Computed values

The S_Ga defect in amorphous Ga2O3 (mean over sites) was studied in HSE06 (remark: this method missed its lab check; a learned potential made the glass; only 2 of 6 sites gave a value), where its unrelaxed charge transition level from E_VBM, +1 → +2 in the +1 geometry equals -0.27 eV and its energy separation from the vertical +1 → +2 level up to the conduction band edge equals 3.97 eV.
Within r²SCAN, monoclinic Ca2Pd6Sb (C2/m) is found to have a free-carrier plasma frequency of 4.03 eV, a vF,rms of 5.20 ×10⁵ m/s, a bulk resistivity × electron mean free path of 16.9 ×10⁻¹⁶ Ω m², a ħω_p,min of 3.56 eV, a largest principal plasma frequency of 4.63 eV and a figure of merit ρλ along the optimal transport axis of 13.3 ×10⁻¹⁶ Ω m².